We ran DFT (r2SCAN) on NaPb2NdTi4O12 (space group Pm, no. 6) and found that its unit-cell volume (Z = 1) is 239.6 Å³ and its volume per atom is 11.98 Å³.

When Ta2ReC2 (space group I4/mmm, no. 139) is calculated with DFT (PBEsol), the unit-cell volume is 118.3 Å³, the number of atoms in the cell is 10 and the volume per atom is 11.83 Å³.

We ran WC on KLiWO4 (space group I-4, no. 82) and found that its unit-cell volume (14 atoms) is 269.8 Å³ and its volume per atom is 19.27 Å³.

We ran r2SCAN+rVV10 on CsCdGaBr4 (space group P2_1/m, no. 11) and found that its unit-cell volume is 482.6 Å³ and its number of formula units Z is 2.

We ran DFT (PBEsol) on V4C2AsSe (space group P-6m2, no. 187) and found that its unit-cell volume is 93.30 Å³ and its number of atoms in the cell is 8.

When LiRuF6 (space group R-3) is calculated with DFT (r2SCAN), the unit-cell volume (hexagonal axes) is 295.4 Å³ and the number of atoms in the cell is 24.

We ran RPBE on body-centered cubic Ni and found that its unit-cell volume (2 atoms) is 22.56 Å³.

We ran DFT (PBEsol) on GeSb2Te4 (space group R-3m, no. 166) and found that its unit-cell volume (hexagonal axes, Z = 3) is 606.3 Å³.

We ran PBE+U on Gd2SmPb3Ge2 (space group Cmcm, no. 63) and found that its unit-cell volume (32 atoms) is 852.2 Å³.

When kesterite Ag2ZnGeS4 (space group I-4) is calculated with r2SCAN+rVV10, the unit-cell volume (16 atoms) is 338.2 Å³ and the volume per atom is 21.14 Å³.

We ran r2SCAN+U on TlVTeO6 (space group Cc, no. 9) and found that its unit-cell volume (72 atoms) is 1005 Å³.

We ran PET-OMat-S (machine-learned potential) on ordered WGe0.5Si1.5 (space group Amm2, no. 38) and found that its unit-cell volume (12 atoms) is 169.0 Å³.

We ran DFT (PBEsol) on Cu4Al (space group I4/m) and found that its unit-cell volume (Z = 2) is 119.5 Å³ and its volume per atom is 11.95 Å³.

We ran r2SCAN+rVV10 on Ni2Sb2Se5 (space group Cm, no. 8) and found that its unit-cell volume (Z = 4) is 797.4 Å³.

When KMnCl3 (space group P21/m) is calculated with hybrid DFT (HSE06) (remark: not the ground state), the unit-cell volume is 322.4 Å³ and the number of formula units Z is 2.

We ran DFT (PBE) on ordered Zr0.5Ti0.5N (space group R-3m, no. 166) and found that its unit-cell volume (hexagonal axes) is 130.4 Å³, its number of atoms in the cell is 12 and its volume per atom is 10.87 Å³.

When half-Heusler CaAuBi is calculated with r2SCAN+rVV10, the unit-cell volume (Z = 4) is 323.8 Å³.

We ran vdW-DF3-opt1 on Hf2Cr3Mn (space group R-3m) and found that its unit-cell volume (hexagonal axes) is 255.3 Å³ and its number of formula units Z is 3.

We ran r2SCANh on Sr2Ga6O9S2 (space group R32, no. 155) and found that its unit-cell volume (hexagonal axes, 57 atoms) is 819.7 Å³ and its volume per atom is 14.38 Å³.

We ran r2SCAN+rVV10 on HfZr2VTe8 (space group P2/m, no. 10) and found that its unit-cell volume (12 atoms) is 354.5 Å³.

We ran DFT (r2SCAN) on Ir2VGa (space group I4/mmm, no. 139) and found that its unit-cell volume is 110.8 Å³ and its number of formula units Z is 2.

We ran hybrid DFT (HSE06) on orthorhombic AgInS2 and found that its unit-cell volume (16 atoms) is 397.3 Å³ and its volume per atom is 24.83 Å³.

We ran DFT (r2SCAN) on Ta4N5 (space group I4/m, no. 87) and found that its unit-cell volume (18 atoms) is 200.9 Å³.

When Eu2Cu3P4 (space group Ibam, no. 72) is calculated with PBE+U, the unit-cell volume (Z = 4) is 654.1 Å³.

When Ti4CrMnInAl (space group P4/mmm, no. 123) is calculated with DFT (r2SCAN), the unit-cell volume is 124.3 Å³ and the number of formula units Z is 1.

We ran r2SCAN+U on NiMn2VO6 (space group P1, no. 1) and found that its unit-cell volume is 100.4 Å³ and its number of formula units Z is 1.

When Pd3Cd7 (space group Im-3m, no. 229) is calculated with DFT (PBEsol), the unit-cell volume (40 atoms) is 803.7 Å³.

When TlICl4 (space group C2/c, no. 15) is calculated with DFT (r2SCAN), the unit-cell volume is 967.7 Å³ and the number of formula units Z is 4.

When LiScZrCoCu2Al3 (space group Pm, no. 6) is calculated with DFT (PBEsol), the unit-cell volume is 139.2 Å³ and the number of atoms in the cell is 9.

When Ba6SrMg2Ca3 (space group Imm2, no. 44) is calculated with PET-OMAD-S (machine-learned potential), the unit-cell volume is 1062 Å³ and the number of formula units Z is 2.

We ran DFT (r2SCAN) on YbCrB4 (space group Cmmm) and found that its unit-cell volume is 230.9 Å³, its number of atoms in the cell is 24 and its volume per atom is 9.620 Å³.

When RbGaPo2 (space group C2/c, no. 15) is calculated with hybrid DFT (HSE06), the unit-cell volume (Z = 16) is 2648 Å³.